Compound & Symmetry & Method & Result \\
\hline
tetragonal Cu1 K1 O1 & I4/mmm & r²SCAN & cell volume (Z = 8) 469.0 Å³ \\
rhombohedral F6 In1 P1 & R-3 & r²SCAN & unit-cell volume (hexagonal axes, 24 atoms) 346.3 Å³ \\
η-Mo$_3$Mn$_3$C & - & r²SCAN & unit cell volume (112 atoms) 1449 Å³ \\
NaVO3 & R3c & r²SCAN & unit-cell volume (hexagonal axes, 30 atoms) 321.0 Å³ \\
monoclinic Br4 Ge1 & P2$_1$/c & LDA & cell volume (Z = 4) 612.1 Å³ \\
hexagonal Au2 Nb1 & P6/mmm & HSE06 & unit cell volume 51.18 Å³; number of formula units Z 1 \\
cubic Ge1 Hg1 Sr2 & Fm-3m & PET-OMAD-S (machine-learned potential) & unit cell volume 458.1 Å³; number of atoms in the cell 16 \\
diamond cubic Si & - & Tersoff (force field) & unit cell volume 160.3 Å³; number of atoms in the cell 8 \\
fluorite-type Al$_2$Cu & Fm-3m & optB86b-vdW & volume of the unit cell (12 atoms) 191.1 Å³ \\
rhombohedral As1 Be1 K4 P1 & R3m & PET-OMat-S (machine-learned potential) & cell volume V (hexagonal axes) 712.6 Å³; number of formula units Z 3 \\
hexagonal C4 Mo1 W3 & P-6m2 & PET-OMat-S (machine-learned potential) & unit cell volume 84.27 Å³; number of formula units Z 1 \\
tetragonal ordered ZnS$_{0.5}$Se$_{0.5}$ & P-4m2 & r²SCAN & volume of the conventional unit cell (4 atoms) 83.88 Å³ \\
Sc4Sn3 & I-43d & r²SCAN & volume of the unit cell 669.5 Å³; number of formula units Z 4 \\
monoclinic Ag4 Al3 & C2/m & PET-OMat-S (machine-learned potential) & cell volume 237.2 Å³; number of atoms in the cell 14 \\
monoclinic C6 Mo1 Si2 Ta2 W1 & Cm & PBEsol & volume of the unit cell 293.3 Å³; number of atoms in the cell 24; volume per atom 12.22 Å³ \\
YRh2GeP & I4mm & MACE-MPA-0 (machine-learned potential) & conventional cell volume 166.5 Å³; number of formula units Z 2 \\
orthorhombic ordered Ga$_{0.625}$Al$_{0.375}$N & Amm2 & PET-OMAD-S (machine-learned potential) & volume of the conventional unit cell (32 atoms) 353.4 Å³ \\
orthorhombic Co1 Ge1 Ni1 Si1 & Pmn2$_1$ & PET-OMat-S (machine-learned potential) & unit cell volume 101.5 Å³; number of formula units Z 2 \\
orthorhombic Cd1 Eu1 Ge1 S4 & Ama2 & r²SCAN0 & conventional cell volume (28 atoms) 681.8 Å³; volume per atom 24.35 Å³ \\
Rh2CuNiAl2 & Fmm2 & SevenNet-l3i5 (machine-learned potential) & unit cell volume (Z = 4) 376.6 Å³ \\
monoclinic Co1 La1 O4 Sr1 & P2$_1$ & r²SCAN+U & unit cell volume (14 atoms) 187.7 Å³ \\
tetragonal ordered Si$_{0.5}$Ge$_{0.25}$Sn$_{0.25}$ & P-4m2 & PBEsol & volume of the conventional unit cell 96.12 Å³; number of atoms in the cell 4 \\
tetragonal In1 Sn2 & I4/mmm & r²SCAN+SOC & unit-cell volume (6 atoms) 162.6 Å³ \\
Ir4P4Se3S & R3 & SCAN & volume of the conventional unit cell (hexagonal axes, 36 atoms) 569.5 Å³ \\
hexagonal As1 Mo1 Ni1 & P-62m & PBEsol & unit-cell volume (9 atoms) 118.5 Å³ \\
triclinic C$_{26}$H$_{10}$N$_4$O$_4$ & P-1 & r²SCAN+rVV10 & unit cell volume (44 atoms) 466.4 Å³ \\
cubic C1 W1 & P2$_1$3 & r²SCAN & unit cell volume 84.84 Å³; number of formula units Z 4; volume per atom 10.60 Å³ \\
rhombohedral Al1 Cl6 Sc1 & R3 & r²SCAN+D3(BJ) & unit cell volume (hexagonal axes) 570.3 Å³; number of atoms in the cell 24 \\
cubic N7 O1 Y8 & Fm-3m & r²SCAN & unit cell volume 929.3 Å³; number of formula units Z 4; volume per atom 14.52 Å³ \\
orthorhombic Ni1 Sb2 & Pnnm & r²SCAN & cell volume V 126.7 Å³; number of atoms in the cell 6 \\
Al5N3As2 & C2 & PBEsol & conventional cell volume (Z = 2) 286.0 Å³ \\
tetragonal Ag1 Ba1 Hf1 Na1 S4 & P-42c & HSE06 & volume of the conventional unit cell 415.6 Å³; number of atoms in the cell 16 \\